Simulation summary

Within HSE06, HfV3 [P4/nmm] is found to have a cell volume V (Z = 2) of 123.5 Å³.
Within r2SCAN, CsO4Br [F-43m] is found to have a unit cell volume (24 atoms) of 538.8 Å³.
Within r2SCAN, AgRhTe4 [P2/m] is found to have a unit cell volume (6 atoms) of 162.7 Å³.
IrPtBe2 [Fm-3m] was studied in r2SCAN, where its unit cell volume (16 atoms) equals 175.7 Å³ and its volume per atom equals 10.98 Å³.
BaSr2Ag4 [Immm] was studied in r2SCAN, where its conventional cell volume equals 432.6 Å³ and its number of atoms in the cell equals 14.
As [Pm-3m] was studied in SevenNet-0 (machine-learned potential), where its unit cell volume equals 20.32 Å³ and its number of atoms in the cell equals 1.
Within PBE, Pd4GeSi3 [Pm] is found to have a unit-cell volume (8 atoms) of 123.5 Å³.
Y4Sc2WO12 [P1] was studied in r2SCAN, where its unit cell volume equals 243.6 Å³, its number of formula units Z equals 1 and its volume per atom equals 12.82 Å³.
H4FeO2Cl2 [C2/m] was studied in r2SCAN (remark: doubtful: it relaxed to a cell whose proportions differ from the given one's by over 8%), where its unit cell volume equals 216.1 Å³ and its number of atoms in the cell equals 18.
vacancy-ordered double perovskite Cs2TeBr6 was studied in PET-OMAD-S (machine-learned potential), where its unit cell volume (Z = 4) equals 1290 Å³.
Within PBEsol, Zr3N2 [R-3m] is found to have a cell volume (hexagonal axes, 15 atoms) of 213.0 Å³.
Sr2NI [R-3m] was studied in PET-OMat-S+D3(BJ) (machine-learned potential), where its cell volume V (hexagonal axes) equals 316.7 Å³, its number of formula units Z equals 3 and its volume per atom equals 26.39 Å³.
rocksalt SrS [Fm-3m] was studied in PET-OMATPES (a learned potential that was trained on r2SCAN), at its own relaxed structure and not DFT's, where its unit-cell volume (Z = 4) equals 221.2 Å³.
Cd2ZnSSe2 [I-4m2] was studied in PBE, where its unit cell volume (Z = 2) equals 316.1 Å³ and its volume per atom equals 26.34 Å³.
Mg2Sc2Cu4B [I4/mmm] was studied in HSE06, where its volume of the unit cell equals 280.3 Å³ and its number of formula units Z equals 2.
LiCrBr4 [I-4] was studied in AM05, where its volume of the unit cell (12 atoms) equals 366.3 Å³.
Ba2SnMnO6 [Fm-3m] was studied in r2SCAN+rVV10 (remark: not the ground state), where its conventional cell volume equals 512.1 Å³ and its number of atoms in the cell equals 40.
KYCuO3 [Imm2] was studied in PBEsol, where its unit cell volume equals 157.5 Å³ and its number of atoms in the cell equals 12.
Within HSE06, Ca3NF3 [P2_1/m] is found to have a unit cell volume of 214.9 Å³, a number of formula units Z of 2 and a volume per atom of 15.35 Å³.
Within r2SCAN, CsCl-type TiOs is found to have a conventional cell volume of 29.24 Å³ and a number of formula units Z of 1.
Within r2SCAN, Fe4Ni5 [I4/m] is found to have a conventional cell volume of 201.3 Å³ and a number of atoms in the cell of 18.
alpha-Hf was studied in r2SCAN, where its cell volume V equals 44.45 Å³ and its number of atoms in the cell equals 2.
ZrPtS4 [P2/m] was studied in r2SCAN+D3(BJ), where its volume of the unit cell equals 123.4 Å³ and its number of formula units Z equals 1.
NbPtGa [F-43m] was studied in PBEsol, where its cell volume V (12 atoms) equals 215.1 Å³ and its volume per atom equals 17.93 Å³.